DFT results

1. Gd₃Ga₅O₁₂ garnet: PBEsol, on the structure from r2SCAN, of the electrons alone, at long wavelengths PBEsol refractive index 2.093, birefringence Δn calculated with PBEsol 0.000; vs observed: refractive index = 1.97 (garnet, single crystal, at 589 nm)